DFT results

## SnGe$_3$C$_2$ (space group No. 156), (11-20)-oriented surface, t$_{film}$ = 7.2 Å
PBEsol results
electron work function: 4.7 eV

## CaBi$_2$ (space group No. 63), (130)-oriented surface
r²SCAN+rVV10 results
electron work function: 3.7 eV

## TiPdIn (space group P63/mmc), (10-10) surface, 16.0 Å film
PBEsol results
electron work function: 4.8 eV

## Mn$_5$FeAs$_4$ (space group No. 12), (31-1)-oriented surface
r2SCAN results
electron work function: 4.9 eV